{"compound": "GaCrRuO6", "space_group": "P4_2nm, #102", "method": "r²SCAN+U", "electron DOS effective mass [m0]": 2.7, "effective density of states for electrons at T = 300 K [cm⁻³]": 1.1e+20, "separation between the lowest conduction band and the next one of the same spin [eV]": 0.08, "effective mass of holes [m0]": 3.4, "effective hole mass for density of states calculations [m0]": 6.0, "effective density of states in the valence band at 300 K [cm⁻³]": 3.7e+20}
{"compound": "Li2PbI4", "space_group": "C2/m, #12", "method": "r²SCAN+rVV10", "electron DOS effective mass [m0]": 0.43, "effective density of states for electrons at T = 300 K [cm⁻³]": 7.1e+18, "energy separation between the two lowest conduction bands [eV]": 0.69, "effective mass of holes [m0]": 0.83, "effective hole mass for density of states calculations [m0]": 1.1, "effective density of states in the valence band at 300 K [cm⁻³]": 3.1e+19}
{"compound": "Ra3Y2O5Cl2", "space_group": "I4/mmm, #139", "method": "r2SCAN meta-GGA", "electron DOS effective mass [m0]": 0.58, "effective density of states for electrons at T = 300 K [cm⁻³]": 1.1e+19, "energy separation between the two lowest conduction bands [eV]": 0.08, "effective mass of holes [m0]": 2.7, "effective hole mass for density of states calculations [m0]": 6.7, "effective density of states in the valence band at 300 K [cm⁻³]": 4.4e+20}
{"compound": "AcTcO4Br", "space_group": "C2/m, #12", "method": "r2SCAN meta-GGA", "electron DOS effective mass [m0]": 4.9, "effective density of states for electrons at T = 300 K [cm⁻³]": 2.8e+20, "separation between the lowest conduction band and the next one of the same spin [eV]": 0.19, "effective hole mass for density of states calculations [m0]": 20, "effective density of states in the valence band at 300 K [cm⁻³]": 2.2e+21, "spacing between the uppermost valence band and the next one of like spin [eV]": 0.00}
{"compound": "C10H12CuN6S2", "space_group": "P2_1/c, #14", "method": "r²SCAN+rVV10", "electron DOS effective mass [m0]": 11, "effective density of states for electrons at T = 300 K [cm⁻³]": 9.7e+20, "separation between the lowest conduction band and the next one of the same spin [eV]": 0.00, "energy separation to the opposite-spin conduction band minimum [eV]": 2.71, "effective mass of holes [m0]": 2.2, "effective hole mass for density of states calculations [m0]": 4.2}
{"compound": "CsAl(SeO4)2", "space_group": "P-3, #147", "method": "r2SCAN meta-GGA", "electron DOS effective mass [m0]": 0.65, "effective density of states for electrons at T = 300 K [cm⁻³]": 1.3e+19, "energy separation between the two lowest conduction bands [eV]": 0.83, "effective mass of holes [m0]": 4.7, "effective hole mass for density of states calculations [m0]": 6.6, "effective density of states in the valence band at 300 K [cm⁻³]": 4.2e+20}
{"compound": "Na2Cd2Se2S", "space_group": "C2/m, #12", "method": "r²SCAN+rVV10", "electron DOS effective mass [m0]": 0.21, "effective density of states for electrons at T = 300 K [cm⁻³]": 2.4e+18, "energy separation between the two lowest conduction bands [eV]": 2.13, "effective mass of holes [m0]": 0.91, "effective hole mass for density of states calculations [m0]": 1.5, "effective density of states in the valence band at 300 K [cm⁻³]": 4.8e+19}
{"compound": "K2CuHCl6", "space_group": "P2_1/c, #14", "method": "r²SCAN+rVV10", "electron DOS effective mass [m0]": 1.6, "effective density of states for electrons at T = 300 K [cm⁻³]": 5.2e+19, "energy separation between the two lowest conduction bands [eV]": 0.24, "effective mass of holes [m0]": 7.6, "effective hole mass for density of states calculations [m0]": 10, "effective density of states in the valence band at 300 K [cm⁻³]": 8.2e+20}
{"compound": "RbScPuBr6", "space_group": "P-31c, #163", "method": "r²SCAN+rVV10", "electron DOS effective mass [m0]": 7.3, "effective density of states for electrons at T = 300 K [cm⁻³]": 5e+20, "separation between the lowest conduction band and the next one of the same spin [eV]": 0.00, "energy separation to the opposite-spin conduction band minimum [eV]": 0.46, "effective mass of holes [m0]": 29, "effective hole mass for density of states calculations [m0]": 7.5}
{"compound": "YWO4", "space_group": "C2, #5", "method": "r²SCAN+U", "electron DOS effective mass [m0]": 3.6, "effective density of states for electrons at T = 300 K [cm⁻³]": 1.7e+20, "separation between the lowest conduction band and the next one of the same spin [eV]": 0.04, "effective mass of holes [m0]": 11, "effective hole mass for density of states calculations [m0]": 15, "effective density of states in the valence band at 300 K [cm⁻³]": 1.5e+21}
{"compound": "Li3TeI", "space_group": "P2_1/m, #11", "method": "r²SCAN+rVV10", "electron DOS effective mass [m0]": 0.62, "effective density of states for electrons at T = 300 K [cm⁻³]": 1.2e+19, "energy separation between the two lowest conduction bands [eV]": 0.00, "effective mass of holes [m0]": 0.96, "effective hole mass for density of states calculations [m0]": 2.1, "effective density of states in the valence band at 300 K [cm⁻³]": 7.7e+19}
{"compound": "La4PN2Te2", "space_group": "C2/m, #12", "method": "r²SCAN+rVV10", "electron DOS effective mass [m0]": 9.2, "effective density of states for electrons at T = 300 K [cm⁻³]": 7e+20, "separation between the lowest conduction band and the next one of the same spin [eV]": 0.70, "effective mass of holes [m0]": 2.4, "effective hole mass for density of states calculations [m0]": 4.2, "effective density of states in the valence band at 300 K [cm⁻³]": 2.2e+20}
{"compound": "C18H34CoN4O14", "space_group": "P-1, #2", "method": "r²SCAN+rVV10", "electron DOS effective mass [m0]": 14, "effective density of states for electrons at T = 300 K [cm⁻³]": 1.4e+21, "separation between the lowest conduction band and the next one of the same spin [eV]": 0.20, "energy separation to the opposite-spin conduction band minimum [eV]": 0.20, "effective hole mass for density of states calculations [m0]": 15, "effective density of states in the valence band at 300 K [cm⁻³]": 1.5e+21}
{"compound": "Rb3ThCl7", "space_group": "Cm, #8", "method": "r²SCAN+rVV10", "electron DOS effective mass [m0]": 28, "effective density of states for electrons at T = 300 K [cm⁻³]": 3.6e+21, "energy separation between the two lowest conduction bands [eV]": 0.05, "effective mass of holes [m0]": 4.3, "effective hole mass for density of states calculations [m0]": 9.3, "effective density of states in the valence band at 300 K [cm⁻³]": 7.1e+20}
{"compound": "K6GaAs3", "space_group": "P2_1/m, #11", "method": "r²SCAN+rVV10", "electron DOS effective mass [m0]": 0.24, "effective density of states for electrons at T = 300 K [cm⁻³]": 2.9e+18, "energy separation between the two lowest conduction bands [eV]": 0.97, "effective mass of holes [m0]": 2.4, "effective hole mass for density of states calculations [m0]": 2.6, "effective density of states in the valence band at 300 K [cm⁻³]": 1.1e+20}
{"compound": "RbGdP4O12", "space_group": "P21/c", "method": "r2SCAN meta-GGA", "electron DOS effective mass [m0]": 45, "effective density of states for electrons at T = 300 K [cm⁻³]": 7.6e+21, "separation between the lowest conduction band and the next one of the same spin [eV]": 0.00, "energy separation to the opposite-spin conduction band minimum [eV]": 0.97, "effective mass of holes [m0]": 31, "effective hole mass for density of states calculations [m0]": 13}